Calculated properties

compound; space group; functional; result
hafnium monosilicide (HfSi); Cmcm; r2SCAN meta-GGA; "wavenumber of the lowest-lying optical phonon at the Brillouin zone centre (negative if imaginary) 117.8 cm⁻¹; directionally averaged linear coefficient of thermal expansion (CTE) at 300 K 7.347 ppm/°C; heat-capacity-weighted average of the mode Grüneisen parameters at 300 K 1.641; constant-pressure heat capacity at 300 K 44.76 J/(mol K); entropy S at T = 298.15 K 54.04 J/(mol K)"
La2Zr2O5S2; I4/mmm; r2SCAN meta-GGA; "isochoric heat capacity CV at T = 50 K 40 J/(mol K); isochoric heat capacity CV at T = 100 K 113 J/(mol K); isochoric heat capacity CV at T = 200 K 196 J/(mol K); isochoric heat capacity CV at T = 298 K 230 J/(mol K); isochoric heat capacity CV at T = 600 K 261 J/(mol K); isochoric heat capacity CV at T = 1000 K 270 J/(mol K)"
Nb2Al3; Cmcm; PBEsol+DMFT; Sommerfeld coefficient γ 8.115 mJ/(mol K²)
Ag3AsSe4; I-42m; r2SCAN+rVV10; "E_hull 58 meV per atom; cohesive energy (E_coh) 2.99 eV/atom; DOS at the Fermi level 0.003 per eV per atom; bare Sommerfeld coefficient 0.056 mJ/(mol K²); ρ_calc 5.78 g/cm3"